First-principles data

formula; symmetry; theory; result
TiMoVCrC2; P4mm, #99; HSEsol; "unit cell volume 64.29 Å³; number of atoms in the cell 6"
hemimorphite (Zn4Si2O7(OH)2·H2O); -; r2SCAN+D3; unit cell volume (40 atoms) 454.4 Å³
TaTiGe2; Immm, #71; DFT-PBEsol; "unit cell volume 127.7 Å³; number of atoms in the cell 8"
In2Se5; Cc, #9; rev-vdW-DF2; "unit cell volume 773.5 Å³; number of formula units Z 4"
ErBiO3; Pnma, #62; DFT-HSE06; "unit cell volume 293.0 Å³; number of atoms in the cell 20"
Sc2W2BC2; P1; DFT-HSE06; "unit cell volume (14 atoms) 185.5 Å³; volume per atom 13.25 Å³"
InAlPCl; R3m, #160; PBE+D3(BJ); unit cell volume (hexagonal axes, Z = 3) 273.2 Å³
AgF2; Fm-3m; PBE+D3(BJ); unit cell volume (12 atoms) 158.5 Å³
Y3Ga5; Pnma, #62; DFT-r2SCAN; unit cell volume (32 atoms) 674.6 Å³
CsCa4P2As; P4/mmm, #123; DFT-PBEsol; "unit cell volume (8 atoms) 270.5 Å³; volume per atom 33.81 Å³"
ZnCl2; C2/m; rev-vdW-DF2; "unit cell volume 127.4 Å³; number of atoms in the cell 6"
BaHfAu2Ga2; Amm2, #38; DFT-HSE06; "unit cell volume (12 atoms) 276.0 Å³; volume per atom 23.00 Å³"
Hg3Zn3S4Se2; P3m1, #156; DFT-PBEsol; "unit cell volume 278.9 Å³; number of atoms in the cell 12; volume per atom 23.25 Å³"
RbMgBi; P4/nmm, #129; DFT-r2SCAN; unit cell volume (6 atoms) 216.0 Å³
C20H20N6O8Zn; P-1, #2; r2SCAN+rVV10; "unit cell volume (Z = 1) 479.1 Å³; volume per atom 8.710 Å³"
AuCuHgSnS4; I-4, #82; WC; "unit cell volume (Z = 2) 361.9 Å³; volume per atom 22.62 Å³"
Mg3SSeTe; Imm2, #44; DFT-PBEsol; unit cell volume (12 atoms) 324.2 Å³
YbSc4O6; Cmcm; DFT-PBEsol; "unit cell volume 498.1 Å³; number of formula units Z 4"
SrCo2As4; Fddd; DFT-PBE; "unit cell volume 1157 Å³; number of atoms in the cell 56"
CuGaBr4; C2, #5; DFT-PBEsol; "unit cell volume (12 atoms) 346.9 Å³; volume per atom 28.91 Å³"
Sc2ZnIn; Fm-3m, #225; SOGGA; unit cell volume (Z = 4) 316.8 Å³
Bi3GaTe6; C2/m; r2SCAN+rVV10; unit cell volume (Z = 8) 2764 Å³
CsK8Br; I4/mmm; optB86b-vdW; unit cell volume (Z = 2) 1321 Å³
Cu2RuO4; Imma; DFT-r2SCAN; "unit cell volume 303.2 Å³; number of atoms in the cell 28"